DFT results

PET-OMat-S (machine-learned potential) predicts that TaTi2Al6 [C222] has a unit-cell volume (18 atoms) of 302.6 Å³.
DFT-PBEsol predicts that RbNaCdO2 [C2/m] has a volume of the conventional unit cell of 365.4 Å³ and a number of atoms in the cell of 20.